formula & space group & functional & result \\
\hline
Pd5AgAu2 & Cmmm & PET-MAD-S 1.6 (machine-learned potential) & volume of the unit cell (16 atoms) 254.3 Å³ \\
zincblende silver bromide & - & DFT (LDA) & cell volume V 219.8 Å³; number of formula units Z 4 \\
spinel CuNi2S4 & - & DFT-r2SCAN & cell volume V (56 atoms) 869.7 Å³; volume per atom 15.53 Å³ \\
MnCuO2 & I4122, no. 98 & DFT-HSE06 & unit-cell volume 186.9 Å³; number of formula units Z 4 \\